Simulation summary

MACE-MPA-0 (machine-learned potential) run on Ta2NbN3 [P-6, #174] finished: volume of the conventional unit cell = 68.12 Å³, number of atoms in the cell = 6
r2SCAN run on CoCu [P4/mmm] finished: volume of the conventional unit cell (2 atoms) = 22.50 Å³
LDA run on silicon(IV) oxide (SiO2) [C2/m, #12] finished: volume of the conventional unit cell (Z = 8) = 213.3 Å³
r2SCAN run on Y2RhIn [Fm-3m, #225] finished: volume of the conventional unit cell = 371.4 Å³, number of formula units Z = 4